Simulation summary

Within r2SCAN, ZnFe2 [I4/mmm] is found to have a maximum on-site magnetic moment of 2.74 μ_B, a saturation magnetic polarisation Js of 1.62 T, a Fermi-level spin polarization magnitude of 48 % and a FM stabilisation energy against the most favourable competing order of 61.2 meV per magnetic atom.
FeSrN2 [P-1] was studied in r2SCAN, where its maximum on-site magnetic moment equals 2.79 μ_B, its saturation magnetic polarisation Js equals 0.00 T and its FM stabilisation energy against the most favourable competing order equals -231 meV per magnetic atom.
Within r2SCAN+U, rhombohedral FeF3 [R-3c] is found to have a maximum on-site magnetic moment of 4.08 μ_B, a saturation magnetic polarisation Js of 0.00 T and a FM stabilisation energy against the most favourable competing order of -134.6 meV per magnetic atom. When it is measured, the ordered moment is 4.45 μB (rhombohedral, for Fe, neutron diffraction) and the saturation magnetisation is 0.004 T (300 K).
Within r2SCAN+rVV10, Ni2Ir2S5 [P2/c] is found to have a maximum on-site magnetic moment of 1.20 μ_B and a saturation magnetic polarisation Js of 0.00 T.
Within r2SCAN+U, MnNiF4 [I4_1md] is found to have a maximum on-site magnetic moment of 4.21 μ_B, a saturation magnetic polarisation Js of 0.00 T and a FM stabilisation energy against the most favourable competing order of -25 meV per magnetic atom.
CeCrGe3 [P63/mmc] was studied in r2SCAN, where its maximum on-site magnetic moment equals 2.73 μ_B, its saturation magnetic polarisation Js equals 0.00 T, its Fermi-level spin polarization magnitude equals 0.00 % and its FM stabilisation energy against the most favourable competing order equals -28 meV per magnetic atom.
Within r2SCAN, LaCo2C2 [P4/mbm] is found to have a maximum on-site magnetic moment of 0.57 μ_B, a saturation magnetic polarisation Js of 0.00 T, a Fermi-level spin polarization magnitude of 0.00 % and a FM stabilisation energy against the most favourable competing order of -15.7 meV per magnetic atom.
PdVO3 [P-1] was studied in r2SCAN+U (remark: the magnetic order is undecided), where its maximum on-site magnetic moment equals 0.78 μ_B, its saturation magnetic polarisation Js equals 0.20 T and its FM stabilisation energy against the most favourable competing order equals 0.0 meV per magnetic atom.
Within r2SCAN+rVV10, 4H-NbSe2 (remark: the magnetic order is undecided) is found to have a maximum on-site magnetic moment of 0.55 μ_B, a saturation magnetic polarisation Js of 0.15 T, a Fermi-level spin polarization magnitude of 64 % and a FM stabilisation energy against the most favourable competing order of 2 meV per magnetic atom.
Within r2SCAN+U, CuTi2O5 [C2/c] is found to have a maximum on-site magnetic moment of 0.71 μ_B, a saturation magnetic polarisation Js of 0.00 T and a FM stabilisation energy against the most favourable competing order of -13 meV per magnetic atom.
YMoO3 [R3c] was studied in r2SCAN+U, where its maximum on-site magnetic moment equals 1.70 μ_B, its saturation magnetic polarisation Js equals 0.00 T and its FM stabilisation energy against the most favourable competing order equals -48 meV per magnetic atom.
Co3Ce2P2N2 [Cmcm] was studied in r2SCAN+rVV10 (remark: the magnetic order is undecided), where its maximum on-site magnetic moment equals 1.65 μ_B, its saturation magnetic polarisation Js equals 0.06 T, its Fermi-level spin polarization magnitude equals 4 % and its FM stabilisation energy against the most favourable competing order equals -2 meV per magnetic atom.